Simulation summary

According to DFT (PBEsol), copper zirconium phosphide (Cu2ZrP2) [P-3m1] has a volume of 15.0 Å³ per atom.

According to r2SCAN meta-GGA, CaMg2Au4 intermetallic [I4/mmm] has a bulk modulus of 85 GPa.

According to r2SCAN meta-GGA, yttrium platinum zinc germanide (Y2Pt3ZnGe4) [P-4m2] has an absorption of a small sphere in water (400 to 700 nm) of 17 μm²/μm³ and an absorption of a small sphere in water (700 to 1350 nm) of 7.8 μm²/μm³.

According to r2SCAN+rVV10, LaAlBi2 intermetallic [P6/mmm] has a states at the Fermi level per eV per atom of its element (La 5d) of 0.13, a states at the Fermi level per eV per atom of its element (La 4f) of 0.054, a states at the Fermi level per eV per atom of its element (Al 3p) of 0.22, a states at the Fermi level per eV per atom of its element (Bi 6s) of 0.018 and a states at the Fermi level per eV per atom of its element (Bi 6p) of 0.27.

At the SG4 level, In3Ga3P2As4 [P3m1] shows a volume of 24.4 Å³ per atom.

According to r2SCAN with HSE06 band edges, Zr2Ni on aluminum nitride (000-1) (remark: this method failed its lab check) has an electron barrier of 1.52 eV and a hole barrier of 4.09 eV.

According to r2SCAN meta-GGA, TaRu7 intermetallic [P-6m2] has an elastic constant (C11) of 510 GPa, an elastic constant (C12) of 215 GPa, an elastic constant (C13) of 195 GPa, an elastic constant (C33) of 591 GPa and an elastic constant (C44) of 166 GPa.

At the r2SCAN with HSE06 band edges level, the La_Ca defect in Ca3O12Te2Zn3 [Ia-3d] (in the growth that favours it most) shows a formation energy with Fermi level in mid gap of -0.66 eV.